Calculated properties

crystal; space group; system; functional; remark; result; observed
BeTe₂Zn; R3m; -; r2SCAN+rVV10; -; "energy above hull 28 meV/atom; cohesive energy 3.11 eV/atom; density 5.42 g/cm³; formation energy with spin-orbit coupling -0.460 eV/atom"; -
Ba₂LaO₆Th; P2₁/c; -; r²SCAN; -; volume 18.4 Å³ per atom; -
sodium tetraamidogallate; P2₁/c; -; r2SCAN+rVV10 shifted to the HSE06 gap; -; "refractive index at long wavelengths 1.59; electronic permittivity 2.52; refractive index at 589 nm 1.61; birefringence at long wavelengths 0.029; birefringence at 589 nm 0.035; Abbe number 40"; -
Ba₄IrSr; C2/m; -; r²SCAN; -; "nearest neighbours (Ir–Ir) 2.68 Å; nearest neighbours (Ba–Ir) 2.90 Å; nearest neighbours (Ba–Sr) 4.35 Å"; -
LaRhSi₂; P2₁/m; neutral Rh on the Si site (3-fold site), 32 atoms per supercell, pure elements as reference; PET-MAD-S 1.6 (machine-learned potential); -; formation energy -0.06 eV; -
Mn₃O₂Sb₂Sr₂; I4/mmm; -; r²SCAN; -; "rms displacement along one axis at 0 K (Sr) 0.043 Å; rms displacement along one axis at 0 K (Mn) 0.047 Å; rms displacement along one axis at 0 K (Sb) 0.038 Å; rms displacement along one axis at 0 K (O) 0.064 Å"; -
perovskite GdO₃V; -; -; r2SCAN+U; -; "mean Bader charge (Gd) 2.15 e; mean Bader charge (V) 1.92 e; mean Bader charge (O) -1.36 e"; -
Ag₂Sc₂Se₆U; C2/m; -; r2SCAN+rVV10; -; "energy above hull 33 meV/atom; cohesive energy 4.68 eV/atom; density 6.28 g/cm³; formation energy with spin-orbit coupling -1.316 eV/atom"; -
Sc5Ge1.5Si1.5; P63/mcm; random alloy; r²SCAN; -; volume 19.9 Å³ per atom; -
amorphous 63.2SiO₂-21.8GeO₂-8.6Nb₂O₅-6.3Ga₂O₃ (mol%); -; -; r2SCAN+rVV10; a learned potential made the glass; "electronic dielectric constant 2.58; static dielectric constant 5.79"; -
AlNbO4; Pbcn; -; r²SCAN; without LO-TO splitting; highest zone-center phonon frequency 858 cm⁻¹; -
As₂InLiSr; C2/m; -; r2SCAN+rVV10; -; "electron density of states mass 0.12 m_e; effective density of conduction states at 300 K 1e+18 per cm³; distance to the next conduction band 0.92 eV; hole mass 0.31 m_e; hole density of states mass 0.66 m_e; effective density of valence states at 300 K 1.4e+19 per cm³"; -
Ge₂PtRh; P2₁/m; -; r²SCAN; -; mean interband ε2 from 800 to 2500 nm 14; -
Ba₂S₄Zr; I4/mmm; -; r2SCAN+rVV10; -; "electron density of states mass 0.95 m_e; effective density of conduction states at 300 K 2.3e+19 per cm³; distance to the next conduction band 0.92 eV; hole mass 1.0 m_e; hole density of states mass 2.2 m_e; effective density of valence states at 300 K 7.9e+19 per cm³"; -
La3NiSn3Ge2; P-62m; -; r²SCAN; -; "quadrupole coupling size (Ge) 73.7 MHz; highest NQR line (Ge) 12.3 MHz"; -
Cs2AgVSe4; Fddd; -; r2SCAN+rVV10; -; formation energy -1.05 eV per atom; -
FeIrLi₄O₆; C2; -; r2SCAN + spin-orbit coupling; -; "magnetic anisotropy constant 7.65 MJ/m³; magnetic anisotropy energy 2.6 meV per magnetic atom"; -
VNi2Ir; I-4m2; -; r²SCAN; -; mean interband ε2 from 800 to 2500 nm 45; -
Ca₄N₄Ti; P1̄; N vacancy, 2i Wyckoff site with reduced coordinates (0.03, 0.29, 0.89); r2SCAN with HSE06 band edges; further charges may be stable; "unpaired electrons (charge +3) 0.00; unpaired electrons (charge +1) 0.00; unpaired electrons (charge 0) 1"; -
CrVO4-type indium phosphate; -; -; r2SCAN shifted to the HSE06 gap; -; "refractive index at long wavelengths 1.71; electronic permittivity 2.93; refractive index at 589 nm 1.73; birefringence at long wavelengths 0.030; birefringence at 589 nm 0.034; Abbe number 57"; refractive index 1.618 (orthorhombic, middle principal value)
Sr3Mg2Au3Sn; Amm2; -; r²SCAN; -; "mean Bader basin volume (Sr) 19.9 Å³; mean Bader basin volume (Mg) 10.0 Å³; mean Bader basin volume (Au) 41.1 Å³; mean Bader basin volume (Sn) 34.4 Å³"; -
InI; Cmcm; -; r2SCAN + spin-orbit coupling; -; "undoped Seebeck coefficient (a, 600 K) -387 μV/K; undoped Seebeck coefficient (a, 900 K) -264 μV/K; undoped Seebeck coefficient (b, 600 K) -293 μV/K; undoped Seebeck coefficient (b, 900 K) -333 μV/K; undoped Seebeck coefficient (c, 600 K) 202 μV/K; undoped Seebeck coefficient (c, 900 K) 154 μV/K"; -
CaCl₆CsTl; P312; -; r2SCAN+rVV10; -; "energy above hull 45 meV/atom; cohesive energy 3.35 eV/atom; density 3.11 g/cm³; formation energy with spin-orbit coupling -1.874 eV/atom"; -
S₄Sc₈Se₃; C2/m; -; r2SCAN+rVV10; -; bulk modulus 91 GPa; -
Ge₂HfMo; Imm2; -; HSE03; -; "density of states within about 0.2 eV of the Fermi level 0.668 states/eV per atom; mean Fermi velocity 2.709 10⁵ m/s"; -
C₁₀H₈N₆Se₂Zn; Cmce; O substituting for N, 8f site at (0, 0.1, 0.86), in equilibrium with the host's decomposition products; r2SCAN+rVV10 with HSE06 band edges; -; "formation energy with Fermi level at valence band top (charge +1) -0.18 eV; formation energy with Fermi level at valence band top (charge 0) 1.92 eV"; -
barium hexafluoronickelate(IV); R3̄m; -; r2SCAN+U; -; "mean Bader charge (Ba) 1.80 e; mean Bader charge (Ni) 1.87 e; mean Bader charge (F) -0.61 e"; -
CdMgSe₂Te₄Zn₄; C222; under +2.4% shear between [100] and [010]; LDA; -; theoretical smallest direct gap 1.021 eV; -
corundum-type vanadium(III) oxide; -; -; r2SCAN+D3; -; spin moment of V 1.36 μB; ordered moment 1.2 μB (for V)
GaN₈Sc₇; P4/mmm; -; PBE0; -; theoretical band gap 1.71 eV; -
Cl₇CsTi₂; P2/c; 600 K; r2SCAN+U+rVV10; -; "frequency below which heat is carried in 100 nm grains (50%) 35 cm-1; frequency below which heat is carried in 100 nm grains (90%) 259 cm-1"; -
double perovskite strontium aluminum niobate; -; O vacancy; r2SCAN with HSE06 band edges; -; "transition level above valence band (+2/+1) 3.22 eV; transition level below conduction band (+2/+1) 1.30 eV; transition level above valence band (+1/0) 3.93 eV; transition level below conduction band (+1/0) 0.59 eV; transition level above valence band (0/-1) 4.17 eV; transition level below conduction band (0/-1) 0.34 eV"; -